| crystal | space group | method | result |
|---|---|---|---|
| Al2 Co3 Ti1 | P4/mmm | PET-OMat-S (machine-learned potential) | conventional cell volume 73.12 Å³; number of atoms in the cell 6 |
| BaSrCd10 | P6/mmm | GGA-PBEsol | conventional cell volume 294.3 Å³; number of formula units Z 1 |
| Ti4Ta4W3 | C2/m | EAM (force field) | conventional cell volume (Z = 2) 381.2 Å³ |
| Ca1 O5 Ti1 V1 | C2/c | r2SCAN+U | conventional cell volume (32 atoms) 393.6 Å³ |
| HgZrCO | P3m1 | MACE-MPA-0 (machine-learned potential) | conventional cell volume 68.89 Å³; number of formula units Z 1 |
| B4 Ce1 Re1 | Pbam | r²SCAN | conventional cell volume 256.3 Å³; number of formula units Z 4 |
| Ge7 N12 Nb3 | P6₃/mcm | r²SCAN | conventional cell volume (Z = 2) 549.1 Å³ |
| Cd1 Te2 Zn1 | Pmn2₁ | GGA-PBE | conventional cell volume 262.7 Å³; number of formula units Z 2 |
| Ag2 Pb2 Sr1 | P4/nmm | GGA-PBEsol | conventional cell volume (Z = 2) 267.9 Å³ |
| Cs2Na2HgAs2 | R-3m | PET-MAD-S 1.6 (machine-learned potential) | conventional cell volume (hexagonal axes) 806.5 Å³; number of formula units Z 3 |
| AcTh2PS4 | P212121 | r2SCAN+rVV10 | conventional cell volume 779.2 Å³; number of atoms in the cell 32 |
| Ba1 In1 La2 N1 | P4/mmm | r2SCAN+SOC | conventional cell volume 146.8 Å³; number of formula units Z 1 |
| Ba4Cu2S3 | P-3m1 | GGA-PBEsol | conventional cell volume (Z = 1) 261.1 Å³ |
| Ba1 Ca2 N4 W1 | Pbca | r²SCAN | conventional cell volume (Z = 8) 1117 Å³; volume per atom 17.46 Å³ |
| Mo2 Nb1 Se4 | C2/m | SevenNet-l3i5 (machine-learned potential) | conventional cell volume (Z = 2) 279.5 Å³ |
| CsCl-type LiMg | - | AM05 | conventional cell volume (2 atoms) 40.14 Å³ |
| Gd5Au2Te | I4/mcm | r²SCAN | conventional cell volume (32 atoms) 870.4 Å³ |
| Ag2 Bi4 Se7 | P-3m1 | r2SCAN+D4 | conventional cell volume (Z = 1) 364.7 Å³ |
| O3 Sb2 | P-3m1 | r2SCAN+D3(BJ) | conventional cell volume 69.74 Å³; number of atoms in the cell 5 |
| As4 Ca3 Cu3 O16 | P2₁/c | r2SCAN+U | conventional cell volume (Z = 2) 689.0 Å³; volume per atom 13.25 Å³ |
| ScZn2Te3Cl | P-6m2 | optB88-vdW | conventional cell volume (7 atoms) 175.2 Å³ |
| KMg4Bi3 | R-3m | HSE06 | conventional cell volume (hexagonal axes, Z = 3) 775.0 Å³; volume per atom 32.29 Å³ |
| CuAu2VTe4 | P-42m | r²SCAN | conventional cell volume 230.2 Å³; number of formula units Z 1 |
| L12 Pt₃Sn | Pm-3m | GGA-PBEsol | conventional cell volume (Z = 1) 64.30 Å³; volume per atom 16.07 Å³ |
| La2RhPdGe4 | Amm2 | r²SCAN | conventional cell volume (Z = 2) 334.2 Å³; volume per atom 20.89 Å³ |
| As2 Ca3 | P-3m1 | PET-OMAD-S (machine-learned potential) | conventional cell volume 134.2 Å³; number of formula units Z 1 |
| Au1 O8 P2 U1 | C2/m | r2SCAN+U | conventional cell volume (Z = 2) 428.4 Å³ |
| orthorhombic PtSi | Pnma | PW91 | conventional cell volume 124.6 Å³; number of formula units Z 4 |
| MoSeTe | R3m | LDA | conventional cell volume (hexagonal axes) 198.0 Å³; number of formula units Z 3 |
| W3NbS4Te4 | P3m1 | PBE+D3(BJ) | conventional cell volume (12 atoms) 248.2 Å³; volume per atom 20.68 Å³ |
| Ba5 Mg2 Sr5 | C2/m | r²SCAN | conventional cell volume (24 atoms) 1292 Å³ |
| Cd(OH)2 | P-3m1 | r2SCAN+rVV10 | conventional cell volume (Z = 1) 48.50 Å³; volume per atom 9.700 Å³ |